chalcopyrite CuBSe₂ (I4̄2d), -0.5% (100) biaxial strain by DFT (PBEsol) -> volume per atom 16.5 Å3/atom
Rb₂BaLaF₈ (I4̄m2) by r2SCAN meta-GGA -> saturation magnetization 0.049 T, spin polarisation at the Fermi level -100 %
SrYAl₃O₇ (Cmm2) by r2SCAN meta-GGA -> energy above the convex hull 18 meV/atom, E_coh 6.48 eV per atom, density 3.96 g/cm³
Mg₃Cu₂In (P4/mmm) by rVV10 -> N(E) within ~0.2 eV of EF 0.313 states/eV per atom
TaNb₂CrN₂ (P4/nmm) by HSE06 hybrid DFT -> N(E) within ~0.4 eV of EF 0.382 states/eV per atom
Mg₃Fe₂₀B₆ (Fm3̄m) by r2SCAN+DMFT at 600 K with a fixed double counting -> magnetic-ion PDOS normalized to the total DOS at the poorer DMFT gap edge (0 when the gap is absent or determined by a wide band) 0.00 %, mean persistent Fe moment (DMFT) 1.10 Bohr magnetons
CoSi (111) deposited on AlN (0001)A by r2SCAN+rVV10 (remark: this method failed a lab check: work of separation) -> work of separation per unit area 4.25 J m-2
Mn₂Ga₂S₅ (P3̄m1) by r2SCAN+rVV10 -> vibrational free energy F_vib at T = 50 K 38 meV/atom, vibrational free energy F_vib at T = 100 K 35 meV/atom, vibrational free energy F_vib at T = 200 K 19 meV/atom, vibrational free energy F_vib at T = 600 K -129 meV/atom, vibrational free energy F_vib at T = 1000 K -349 meV/atom
Ag₃Ga (Pm3̄m) by r2SCAN meta-GGA -> density 9.641 g/cm³, nearest-neighbor distance averaged over all atoms 2.883 Å, cell length a 4.077 Å, average nearest-neighbor distance at the 12-coordinate Ga site 2.883 Å
layered LiMoO2 (R-3m) by r2SCAN+rVV10 -> density 6.36 g/cm³, energy above the convex hull of competing phases 98 meV/atom, E_coh 5.38 eV per atom, total density of states (TDOS) at EF 0.23 per eV per atom
La₄VOSe₆ (P6₃mc) by r2SCAN meta-GGA -> elastic tensor component C11 112 GPa, elastic tensor component C12 54.5 GPa, elastic tensor component C13 44.0 GPa, elastic tensor component C33 123 GPa, elastic tensor component C44 34.3 GPa
Ag₄Au₅Sn (P4/mmm) by r2SCAN meta-GGA -> number of electrons in occupied 5p states per Sn atom 2.6, occupied Sn 5p band centre relative to EF -4.17 eV
rhombohedral BiAlO₃, interstitial Pd atom by r2SCAN, against HSE06's band edges -> donor ionization energy 0.93 eV, distance of the deepest charge transition level from the closer band edge 1.28 eV
TaNbRh₆ (P4/mmm), -4.5% (001) biaxial strain by r2SCAN meta-GGA -> volume per atom 13.8 Å3/atom
V3Rh2Ir3 (Immm) by r2SCAN meta-GGA -> colour parameter L* 86, a* coordinate in CIELAB color space 0.00, yellowness (b*) -1, CIELAB chroma C* 1
Re (0001) in contact with MoN-terminated MoN (112̄0) by r2SCAN+rVV10 -> interface separation energy 4.38 J m-2, work of adhesion (capped at twice the metal surface energy) 4.38 J m-2, angle of contact 68.6 deg, interface spacing 1.99 Å
C₇H₃NO₄Pb (P2₁/c) by r2SCAN + spin-orbit coupling -> spin splitting ΔEVB 0.00 meV, k-linear spin-splitting coefficient of the valence band 0.00 eV Å, spin-orbit-induced spin splitting in the conduction band 0.00 meV, coefficient α of the linear-in-k spin splitting in the conduction band 0.00 eV Å
Hf₃Sn (Pm3̄n) by vdW-DF3-opt1 (remark: doubtful: it includes the strain energy of another functional's geometry) -> heat of formation -0.24 eV per atom
Ni₅MnSe₈ (F4̄3m) by HSE06 hybrid DFT -> computed band-gap energy 0.00 eV
Ac₃Si₂S₈I (C2/c), Al substitutional on Si, at the defect's most favorable μ limit by r2SCAN+rVV10 with HSE06 band edges (remark: further charges may be stable) -> formation energy (EF = Eg/2) -0.13 eV
K₃AlO₃ (C2/m) by r2SCAN meta-GGA -> heat of formation -2.17 eV per atom
Y₂NiCoO₆ (P2₁/c), T/K = 600 by r2SCAN+U -> cubic anharmonic force as a percentage of the harmonic force at classical thermal displacements 21, four-phonon percentage of the total scattering rate of heat-carrying phonons 8, percentage of κ_lat carried by phonon coherences 19
C₂₈H₃₄CdN₆O₁₀ (P1̄) by r2SCAN+rVV10 -> elastic tensor component C24 -7.7 GPa, elastic tensor component C25 -0.1 GPa, elastic tensor component C26 5.2 GPa, elastic tensor component C34 -7.4 GPa, elastic tensor component C35 1.2 GPa, elastic tensor component C36 -1.1 GPa
TiTa₂B₂ (P4/mbm) by r2SCAN meta-GGA -> bulk modulus B 247 GPa